Simulation summary

Cu2C3S3 (space group P-1, #2) (absolute temperature 300 K) was studied in DFT (r2SCAN) (remark: metallic, and in good metals electrons carry most of the heat; the lattice part leaves out scattering by electrons, so may be too high), where its κL ∥ a (within one 100 nm grain) equals 0.69 W/(m K), its lattice contribution to the thermal conductivity along b within one grain of size 100 nm equals 1.4 W/(m K) and its κL along c in a single 100 nm grain equals 1.2 W/(m K). Within r²SCAN+rVV10, C9H6S2 (space group P-1) is found to have a bulk modulus divided by modulus of rigidity of 1.83, a compressional wave velocity of 3.71 km s⁻¹, a transverse sound velocity of 2.09 km s⁻¹, an average sound velocity of 2.32 km s⁻¹, a T_Debye of 310 K and a minimum phonon thermal conductivity of 0.88 W/(m K). BeS (space group P4_2/mnm, #136) (ε_[001] = +0.5%, uniaxial) was studied in hybrid DFT (HSE06), where its calculated smallest valence-to-conduction band gap at the same k-point equals 5.005 eV. Within DFT (r2SCAN), Co7Al (space group Fm-3m, #225) is found to have a mass density of 8.21 g/cm^3. LuNi2Ge3 (space group I4/mmm, #139) was studied in DFT (r2SCAN), where its K0 equals 126 GPa. Within r²SCAN+rVV10, NbI2F2 (space group Immm, #71) is found to have a calculated smallest direct gap of 2.09 eV and a calculated band gap including spin-orbit coupling of 1.91 eV. Within hybrid DFT (HSE06), Mn2NbO3(PO4) (space group Cm, #8) is found to have a calculated smallest direct gap of 4.13 eV. Mo3GaC2 (space group P6_3/mmc, #194) was studied in PET-OMAD-S (machine-learned potential), where its lowest optical phonon frequency at Γ (imaginary shown as negative) equals 56.49 cm⁻¹. Interstitial S in RbNaS (space group P4/nmm) was studied in r²SCAN+rVV10 with HSE06 band edges, where its spectral width of the emission at T = 300 K (h⁺ capture, initial q = -2) equals 0.66 eV. Within DFT (r2SCAN), Au on Ge(111) is found to have an interfacial energy of 0.503 J m-2. Sr2SI2 (space group R-3m, #166) was studied in PET-OMAD-S+D3(BJ) (machine-learned potential) (remark: without LO-TO splitting), where its highest-frequency Γ mode without LO–TO splitting equals 223 cm⁻¹. MgH4C4O6 (space group I222) was studied in DFT (r2SCAN), where its zz component of the Mg electric-field-gradient tensor in its principal axis system equals -0.76 ×10²¹ V/m², its (Vxx − Vyy)/Vzz at the Mg site equals 0.69, its Mg quadrupolar coupling magnitude equals 3.64 MHz and its highest ν_NQR(Mg) equals 1.02 MHz.